crystal	space group	system	method	remark	result
intermetallic YScInAl	P4mm	-	r²SCAN	-	interband ε2 (0.5 eV) 21; interband ε2 (0.75 eV) 19; interband ε2 (1 eV) 29; interband ε2 (1.25 eV) 38; interband ε2 (1.5 eV) 35; interband ε2 (2 eV) 25
cesium erbium cadmium telluride CsErCdTe3	Cmcm	magnesium substituting for erbium, in the growth regime where the defect forms most readily	r²SCAN+rVV10 with HSE06 band edges	further charges may be stable	formation energy with Fermi level at valence band top (charge +1) 0.92 eV; formation energy with Fermi level at valence band top (charge 0) 0.67 eV; formation energy with Fermi level at valence band top (charge -1) 1.03 eV
intermetallic Ti2ZnGa	I4/mmm	-	PBEsol	-	bulk modulus 127 GPa
Li2HgSiS2Se2	Fmm2	-	HSE06	-	theoretical smallest direct gap 2.574 eV
SrAg2P4O12	P4/nbm	T = 300 K	r²SCAN	-	median free path (heat carriers) 4.6 nm; median speed (heat carriers) 1.9 km/s; median lifetime (heat carriers) 2.8 ps
FrNa2AsTe4	I-42m	-	M06-SX	-	theoretical band gap 1.38 eV
ordered AlAs0.5Sb0.5	R-3m	bismuth substituting for antimony, sublattice concentration 1/13	r²SCAN+SOC	-	density of states within about 0.4 eV of the Fermi level 0.325 states/eV per atom
SrCaMgAsP	Cmc21	-	r²SCAN+rVV10	-	spontaneous polarisation 14.3 μC/cm²; switching barrier upper bound 62.3 meV/atom; polar well depth upper bound 62.3 meV/atom; ideal switching field upper bound 46.8 MV/cm; non-polar reference's energy above the crystal 62.3 meV/atom
Ga2AlPAs2	I-4m2	+0.8% biaxial strain in the (001) plane	r²SCAN	-	lowest optical phonon at the zone centre (negative if imaginary) 90.50 cm⁻¹; mean lattice thermal conductivity at 300 K 44.07 W/(m K); lattice thermal conductivity across the c axis at 300 K 49.49 W/(m K); mean lattice thermal conductivity at 300 K with a single isotope of each element 45.24 W/(m K)
intermetallic BaAg2AuZn	Imm2	-	r²SCAN	-	states at Fermi level with spin-orbit coupling 0.47 per eV per atom
zinc gallium tin phosphide ZnGa2SnP4	I-42m	-	r²SCAN	-	formation energy -0.39 eV/atom
Pm-3m HoRh(110) on P63/m Si3N4(10-10)	-	-	r²SCAN+rVV10 with HSE06 band edges	this method failed a lab check: a barrier's change between two metals on one substrate; 4f levels left out	electron barrier 3.62 eV; hole barrier 2.17 eV
cesium gold phosphide Cs5AuP2	P63/mmc	-	r²SCAN+rVV10	-	formation energy -0.49 eV/atom
Cu2CdGeSe3S	Cm	-	r²SCAN	-	static dielectric constant 13.6
Hf4CAs2N	P-3m1	-	r²SCAN	-	electrons per atom (filled shells, As 4p) 3.7; band centre from the Fermi level (filled shells, As 4p) -3.28 eV; electrons per atom (filled shells, N 2p) 4.1; band centre from the Fermi level (filled shells, N 2p) -5.41 eV
α-Zr2N2S(01-11) surface	-	outermost layer N, subsurface Zr	r²SCAN	-	outer atoms move out from slab middle (N) -0.07 Å